DFT results

trigonal caesium antimony chloride (P321)
functional: optB88-vdW
volume of the conventional unit cell (Z = 1): 454.4 Å³

Ta4In (I4/m)
functional: r²SCAN+SOC
cell volume (Z = 2): 187.7 Å³
volume per atom: 18.77 Å³

PtNi3Si4 (P21/m)
functional: r2SCAN
cell volume V (16 atoms): 203.5 Å³
volume per atom: 12.72 Å³

RbTlEr4Ta2W4O24 (P21)
functional: PBE0
unit cell volume: 1495 Å³
number of atoms in the cell: 72